Computed values

According to DFT-r2SCAN, tetragonal Mn2CoAl (space group P4mm) has a density of 6.35 g/cm³.
At the DFT-r2SCAN level, LaAuZn3 (space group I4mm) shows an electrons per atom (filled shells, Zn 3d) of 10 and a band centre from the Fermi level (filled shells, Zn 3d) of -7.37 eV.
According to DFT-r2SCAN, orthorhombic TiRh (space group Cmcm) has an interband ε2 (3 eV) of 23 and an interband ε2 (5 eV) of 12.
At the DFT-r2SCAN level, orthorhombic Ta4Au (space group Fmmm) shows an elastic constant (C44) of 21.2 GPa, an elastic constant (C55) of 105 GPa and an elastic constant (C66) of 61.3 GPa.
According to DFT-r2SCAN, tetragonal Sm2PdGa12 (space group P4/nbm) has a mean Bader charge (Sm) of 1.48 e, a mean Bader charge (Pd) of -0.97 e and a mean Bader charge (Ga) of -0.17 e.
According to DFT-r2SCAN, the neutral V_Sr defect in hexagonal SrTa4O11 (space group P6322) (μ_Sr at the Sr-rich limit) has a formation energy of 11.4 eV.
According to DFT-r2SCAN, a (0 1 0) slab of monoclinic NiPt3B2 (space group C2/m) (top layer NiPt3B2, then NiPt3B2) has a work function of 5.2 eV.
At the DFT-r2SCAN level, triclinic C16H10ZnN4O2 (space group P-1) (at p = 6 GPa) (remark: doubtful) shows a mean electron effective mass of 4.73 m_e.
According to DFT-r2SCAN, RbCu4S3 (space group P4/mmm) has a wavelength (dip in reflectance) of 690 nm and a reflectance (dip in reflectance) of 11 %.
According to DFT-HSE06, rhombohedral Mg2Hg3SSe4 (space group R3m) has a calculated smallest direct gap of 0.676 eV.
According to r²SCAN+U, monoclinic K3AgNi2F9 (space group C2/m) has an electrons per atom (filled shells, K 3p) of 6.0, a band centre from the valence band top (filled shells, K 3p) of -11.33 eV, an electrons per atom (filled shells, Ag 4d) of 9.4, a band centre from the valence band top (filled shells, Ag 4d) of -2.44 eV, an electrons per atom (filled shells, Ni 3d) of 8.1 and a band centre from the valence band top (filled shells, Ni 3d) of -2.15 eV.
At the r²SCAN+U level, CdFeTeO6 (space group P42nm) shows an electrons per atom (filled shells, Te 5p) of 1.2, a band centre from the Fermi level (filled shells, Te 5p) of -5.55 eV, an electrons per atom (filled shells, O 2p) of 5.1 and a band centre from the Fermi level (filled shells, O 2p) of -2.69 eV.